BiMg2CaP in P3m1; r²SCAN+rVV10 and r²SCAN; largest longitudinal component of the piezoelectric stress tensor in any direction: 0.16 C/m²; maximum longitudinal piezoelectric strain constant: 2.2 pC/N; maximum shear piezoelectric coefficient d: 4.0 pC/N; unsigned hydrostatic piezo coefficient dh: 0.7 pC/N; maximum longitudinal piezoelectric voltage coefficient g33*: 16.2 mV m/N; maximum thickness-mode electromechanical coupling coefficient k_t²: 0.2 %
Lu2Si2O7 in P43212; r2SCAN; largest longitudinal component of the piezoelectric stress tensor in any direction: 0.00 C/m²; maximum longitudinal piezoelectric strain constant: 0.0 pC/N; maximum shear piezoelectric coefficient d: 1.4 pC/N; unsigned hydrostatic piezo coefficient dh: 0.0 pC/N; maximum longitudinal piezoelectric voltage coefficient g33*: 0.0 mV m/N; maximum thickness-mode electromechanical coupling coefficient k_t²: 0.0 %
AlSr3SbO7 in I4mm; r2SCAN; largest longitudinal component of the piezoelectric stress tensor in any direction: 1.90 C/m²; maximum longitudinal piezoelectric strain constant: 19.9 pC/N; maximum shear piezoelectric coefficient d: 17.8 pC/N; unsigned hydrostatic piezo coefficient dh: 11.1 pC/N; maximum longitudinal piezoelectric voltage coefficient g33*: 123 mV m/N; maximum thickness-mode electromechanical coupling coefficient k_t²: 18.1 %
Mg3Si4O12 in Cc; r²SCAN+rVV10 and r²SCAN; largest longitudinal component of the piezoelectric stress tensor in any direction: 0.02 C/m²; unsigned hydrostatic piezo coefficient dh: 0.3 pC/N; maximum thickness-mode electromechanical coupling coefficient k_t²: 0.0 %; largest squared electromechanical coupling factor for thickness-shear vibration: 0.0 %; maximum e31,f: 0.03 C/m²; energy-harvesting figure of merit FOM_max: 0.02 GPa
Mn3TeO8 in P1; r²SCAN+U and HSE06; largest longitudinal component of the piezoelectric stress tensor in any direction: 0.46 C/m²; maximum longitudinal piezoelectric strain constant: 4.5 pC/N; maximum shear piezoelectric coefficient d: 8.7 pC/N; unsigned hydrostatic piezo coefficient dh: 1.9 pC/N; maximum longitudinal piezoelectric voltage coefficient g33*: 36.3 mV m/N; maximum thickness-mode electromechanical coupling coefficient k_t²: 0.6 %
Bi3AsTe6 in R3m; r²SCAN+rVV10 and r²SCAN; largest longitudinal component of the piezoelectric stress tensor in any direction: 1.41 C/m²; unsigned hydrostatic piezo coefficient dh: 4.4 pC/N; maximum longitudinal piezoelectric voltage coefficient g33*: 28.0 mV m/N; maximum thickness-mode electromechanical coupling coefficient k_t²: 0.9 %
LaP2 in Cc; r2SCAN; largest longitudinal component of the piezoelectric stress tensor in any direction: 0.20 C/m²; maximum longitudinal piezoelectric strain constant: 2.4 pC/N; maximum shear piezoelectric coefficient d: 4.9 pC/N; unsigned hydrostatic piezo coefficient dh: 0.5 pC/N; maximum longitudinal piezoelectric voltage coefficient g33*: 11.8 mV m/N; maximum thickness-mode electromechanical coupling coefficient k_t²: 0.2 %
Sr2Si5N8 in Pmn21; r2SCAN; largest longitudinal component of the piezoelectric stress tensor in any direction: 0.13 C/m²; maximum longitudinal piezoelectric strain constant: 0.6 pC/N; maximum shear piezoelectric coefficient d: 1.4 pC/N; unsigned hydrostatic piezo coefficient dh: 0.1 pC/N; maximum longitudinal piezoelectric voltage coefficient g33*: 4.9 mV m/N; maximum thickness-mode electromechanical coupling coefficient k_t²: 0.0 %
IrSi3P2 in P1; r2SCAN; largest longitudinal component of the piezoelectric stress tensor in any direction: 0.16 C/m²; maximum longitudinal piezoelectric strain constant: 0.6 pC/N; maximum shear piezoelectric coefficient d: 1.0 pC/N; unsigned hydrostatic piezo coefficient dh: 0.7 pC/N; maximum longitudinal piezoelectric voltage coefficient g33*: 3.6 mV m/N; maximum thickness-mode electromechanical coupling coefficient k_t²: 0.1 %
Al10MgO16 in R3m; r2SCAN; largest longitudinal component of the piezoelectric stress tensor in any direction: 0.29 C/m²; maximum longitudinal piezoelectric strain constant: 0.9 pC/N; maximum shear piezoelectric coefficient d: 1.6 pC/N; unsigned hydrostatic piezo coefficient dh: 0.1 pC/N; maximum longitudinal piezoelectric voltage coefficient g33*: 12.1 mV m/N; maximum thickness-mode electromechanical coupling coefficient k_t²: 0.3 %